Q: What does r2SCAN+rVV10 shifted to the HSE06 gap give for In2PaCl6 (space group P2_1/c)?
A: The long-wavelength refractive index is 1.89, the clamped-ion dielectric permittivity ε(∞) is 3.55, the real part of the complex refractive index at 589 nm is 1.93, the optical anisotropy Δn in the long-wavelength limit is 0.010, the 589 nm birefringence is 0.011 and the Abbe value is 29.

Task: estimate the r2SCAN shifted to the HSE06 gap result for ZnB2S4O16 (space group P2_1/c).
Answer: long-wavelength refractive index 1.59, clamped-ion dielectric permittivity ε(∞) 2.54, real part of the complex refractive index at 589 nm 1.60, optical anisotropy Δn in the long-wavelength limit 0.025, 589 nm birefringence 0.026 and Abbe value 87

Task: estimate the r2SCAN shifted to the HSE06 gap result for Cs3Rb2KF6 (space group C2/m).
Answer: long-wavelength refractive index 1.48, clamped-ion dielectric permittivity ε(∞) 2.20, real part of the complex refractive index at 589 nm 1.49, optical anisotropy Δn in the long-wavelength limit 0.003, 589 nm birefringence 0.003 and Abbe value 82

Task: estimate the r2SCAN+rVV10 shifted to the HSE06 gap result for Rb3InBi2 (space group Ibam).
Answer: long-wavelength refractive index 3.03, clamped-ion dielectric permittivity ε(∞) 9.21, real part of the complex refractive index at 589 nm 3.14, optical anisotropy Δn in the long-wavelength limit 0.183, 589 nm birefringence 0.686 and direct-transition absorption onset at α = 1 × 10⁴ cm⁻¹ 0.79 eV

Q: What does r2SCAN+U shifted to the HSE06 gap give for Cr2UO6 (space group P-31m)?
A: The long-wavelength refractive index is 2.42, the clamped-ion dielectric permittivity ε(∞) is 5.87, the real part of the complex refractive index at 589 nm is 2.57, the optical anisotropy Δn in the long-wavelength limit is 0.045, the 589 nm birefringence is 0.072 and the Abbe value is 11.

Task: estimate the r2SCAN+rVV10 shifted to the HSE06 gap result for C14H17FO4 (space group P-1).
Answer: long-wavelength refractive index 1.67, clamped-ion dielectric permittivity ε(∞) 2.80, real part of the complex refractive index at 589 nm 1.70, optical anisotropy Δn in the long-wavelength limit 0.213, 589 nm birefringence 0.235 and Abbe value 35

Q: What does r2SCAN shifted to the HSE06 gap give for Pa6UN12 (space group R-3)?
A: The long-wavelength refractive index is 2.93, the clamped-ion dielectric permittivity ε(∞) is 8.61, the real part of the complex refractive index at 589 nm is 3.17, the optical anisotropy Δn in the long-wavelength limit is 0.047, the 589 nm birefringence is 0.056 and the Abbe value is 9.6.

Q: What does r2SCAN+U+rVV10 shifted to the HSE06 gap give for C12H14MnN4O14 (space group P-1)?
A: The long-wavelength refractive index is 2.00, the clamped-ion dielectric permittivity ε(∞) is 3.99, the optical anisotropy Δn in the long-wavelength limit is 0.932, the 589 nm birefringence is 0.770 and the direct-transition absorption onset at α = 1 × 10⁴ cm⁻¹ is 1.54 eV.

Task: estimate the r2SCAN shifted to the HSE06 gap result for Rb2BaAs2O6 (space group C2/m).
Answer: long-wavelength refractive index 1.71, clamped-ion dielectric permittivity ε(∞) 2.94, real part of the complex refractive index at 589 nm 1.74, optical anisotropy Δn in the long-wavelength limit 0.039, 589 nm birefringence 0.054 and Abbe value 36

Task: estimate the r2SCAN+rVV10 shifted to the HSE06 gap result for CsBe2Cl5 (space group C2).
Answer: long-wavelength refractive index 1.68, clamped-ion dielectric permittivity ε(∞) 2.83, real part of the complex refractive index at 589 nm 1.70, optical anisotropy Δn in the long-wavelength limit 0.003, 589 nm birefringence 0.004 and Abbe value 56

Task: estimate the r2SCAN shifted to the HSE06 gap result for Rb2Mg3NpF12 (space group R-3m).
Answer: long-wavelength refractive index 1.45, clamped-ion dielectric permittivity ε(∞) 2.11, real part of the complex refractive index at 589 nm 1.46, optical anisotropy Δn in the long-wavelength limit 0.019, 589 nm birefringence 0.020 and Abbe value 83

Q: What does r2SCAN+rVV10 shifted to the HSE06 gap give for Rb2SiSe4 (space group C2/m)?
A: The long-wavelength refractive index is 2.15, the clamped-ion dielectric permittivity ε(∞) is 4.62, the real part of the complex refractive index at 589 nm is 2.29, the optical anisotropy Δn in the long-wavelength limit is 0.364, the 589 nm birefringence is 0.483 and the direct-transition absorption onset at α = 1 × 10⁴ cm⁻¹ is 3.12 eV.

Q: What does r2SCAN shifted to the HSE06 gap give for Rb2Li2SiO4 (space group P-1)?
A: The long-wavelength refractive index is 1.61, the clamped-ion dielectric permittivity ε(∞) is 2.59, the real part of the complex refractive index at 589 nm is 1.62, the optical anisotropy Δn in the long-wavelength limit is 0.018, the 589 nm birefringence is 0.019 and the Abbe value is 62.

Task: estimate the r2SCAN shifted to the HSE06 gap result for KH2AsO4 (space group I-42d).
Answer: long-wavelength refractive index 1.58, clamped-ion dielectric permittivity ε(∞) 2.51, real part of the complex refractive index at 589 nm 1.60, optical anisotropy Δn in the long-wavelength limit 0.051, 589 nm birefringence 0.053 and Abbe value 62
In experiments on it, the refractive index is 1.5674 (tetragonal, at 589 nm).

Q: What does r2SCAN shifted to the HSE06 gap give for Rb3Ca2H4F3 (space group Immm)?
A: The long-wavelength refractive index is 1.57, the clamped-ion dielectric permittivity ε(∞) is 2.45, the real part of the complex refractive index at 589 nm is 1.59, the optical anisotropy Δn in the long-wavelength limit is 0.012, the 589 nm birefringence is 0.015 and the Abbe value is 30.

Q: What does r2SCAN+rVV10 shifted to the HSE06 gap give for Cs3Pu2Cl8 (space group P-1)?
A: The long-wavelength refractive index is 2.22, the clamped-ion dielectric permittivity ε(∞) is 4.93, the real part of the complex refractive index at 589 nm is 1.76, the optical anisotropy Δn in the long-wavelength limit is 1.171, the 589 nm birefringence is 0.183 and the direct-transition absorption onset at α = 1 × 10⁴ cm⁻¹ is 0.57 eV.